Calculated properties

## Zr3Te (100) [I-4] on a MgO (100) [Fm-3m] substrate
r2SCAN+rVV10 results
shortest distance across: 2.22 Å

## I4/mmm In(110) on P4/ncc Sr3SiO5(101)
r2SCAN+rVV10 results
shortest distance across: 2.08 Å
interface dipole: 1.24 eV

## FeAl3Si2 (001) [Pbcn] on a CuI (100) [F-43m] substrate
r2SCAN+rVV10 results
shortest distance across: 2.39 Å
interface dipole: -0.666 eV

## C2/m Pt3Si(10-1) on P-3m1 Sm2O2S(01-11)
r2SCAN+rVV10 results
shortest distance across: 1.66 Å
interface dipole: 1.32 eV

## Pn-3m SiC2N4(100) on P4/nmm BaHfN2(001)
r2SCAN+rVV10 results
shortest distance across: 2.84 Å

## MoN (10-10) [P6_3mc] on a KZnF3 (100) [Pm-3m] substrate
r2SCAN+rVV10 results
shortest distance across: 1.92 Å

## P-6m2 TaN(10-10) on P63/mmc CuAlO2(10-10)
r2SCAN+rVV10 results
shortest distance across: 2.11 Å
interface dipole: 0.70 eV

## I41/amd Sn(101) on I-4 InPS4(100)
r2SCAN+rVV10 results
shortest distance across: 2.57 Å
interface dipole: -1.13 eV

## Ga (100) [Cmce] on a BaMg2Bi2 (10-11) [P-3m1] substrate
r2SCAN+rVV10 results
shortest distance across: 2.68 Å

## P21/c Co2Al9(001) on Fm-3m PbSe(100)
r2SCAN+rVV10 results
shortest distance across: 2.41 Å

## Pd (111) [Fm-3m] on a BaSb2O6 (10-11) [P-31m] substrate
r2SCAN+rVV10 results
shortest distance across: 2.05 Å
interface dipole: 0.01 eV

## YZn (110) [Pm-3m] on an Y2Si2O7 (110) [C2/m] substrate
r2SCAN+rVV10 results
shortest distance across: 2.24 Å
interface dipole: 1.13 eV